DFT results

We ran Boltzmann equation in the hybrid HSE06, with O's mass set to 51 on VO (vanadium monoxide) [Pmmn] (temperature: 300, mass of: O, mass: 51.0) and found that its mean relative phonon linewidth at 300 K (BTE, HSE06, one element's mass changed) is 0.39 %, its proportion of lattice thermal conductivity due to interband phonon tunnelling at 300 K (Boltzmann transport, HSE06, modified mass for one element) is 0.28 %, its Γ_4ph/Γ_total of heat-carrying modes (300 K, BTE, HSE06, modified mass for one element) is 14.7 % and its 50% heat accumulation mean free path Λ50 at 300 K from the Boltzmann transport equation (HSE06, mass substitution on one element) is 36.0 nm.
When AlRhZrO5 [P-1] is calculated with DFT-r2SCAN, the E_f is -2.58 eV per atom.
When the NbNi4Ti5(130) surface [P4/m] (no spin) is calculated with DFT-r2SCAN, the surface formation energy is 2.02 J m-2.
We ran r2SCAN+rVV10 on Br5CaCs2Li [Cmc21] and found that its a-axis electron effective mass is 0.44 m₀, its electron effective mass along [001] is 0.96 m₀ and its electron effective mass along b is 6.0 m₀.
When GdSi2 on Si(001), with segregated Te is calculated with r2SCAN with HSE06 band edges (remark: this method failed its lab check; 4f levels left out), the Ec − EF at the interface is 0.52 eV and the EF − Ev at the interface is 0.60 eV.
We ran r2SCAN shifted to the HSE06 gap+SOC on AtCd2Sb [I-42d] and found that its no(589 nm) is 3.40 and its refractive index along the c axis at 589 nm is 3.73.
When a-(ZnO)0.772(In2O3)0.17(SiO2)0.058 is calculated with r2SCAN+rVV10 (remark: a learned potential made the glass), the harmonic vibrational heat capacity per unit mass at 100 K is 0.212 J g⁻¹ K⁻¹, the harmonic vibrational heat capacity per unit mass at 150 K is 0.300 J g⁻¹ K⁻¹, the harmonic vibrational heat capacity per unit mass at 200 K is 0.366 J g⁻¹ K⁻¹, the harmonic vibrational heat capacity per unit mass at 250 K is 0.414 J g⁻¹ K⁻¹, the harmonic vibrational heat capacity per unit mass at 300 K is 0.448 J g⁻¹ K⁻¹ and the harmonic vibrational heat capacity per unit mass at 400 K is 0.490 J g⁻¹ K⁻¹.
We ran MACE-MPA-0 (machine-learned potential) on SrSnP2O8 [C2/m] and found that its bulk modulus K is 68 GPa.
When Im-3m Li(100) on P63mc Ru7B3(10-10) is calculated with r2SCAN+rVV10, the interface separation energy is 2.98 J m-2, the minimum atom–atom distance between film and substrate is 2.22 Å and the ΔΦ (Li relative to Ru7B3) is -1.73 eV.
When Cu4FeGe2S7 [C2] is calculated with DFT-r2SCAN, the shear modulus G is 35.9 GPa, the E-modulus is 94.2 GPa, the transverse contraction ratio is 0.31, the mass density is 4.40 g/cm3, the bulk modulus of elasticity is 82.5 GPa and the Ranganathan–Ostoja-Starzewski anisotropy index is 0.90. In the lab, it shows a density of 4.35 g/cm³ (monoclinic, X-ray density).
When cubic CaO(100) on a cubic BN(100) substrate, lattice match 2 is calculated with r2SCAN+rVV10 with HSE06 band edges, the band offset VBM(CaO) − VBM(BN) is -1.13 eV and the band offset CBM(CaO) − CBM(BN) is -1.61 eV.
We ran DFT-HSE06 on Y2(SeO3)3 (yttrium selenite) [P-1] and found that its calculated band gap Eg is 5.53 eV.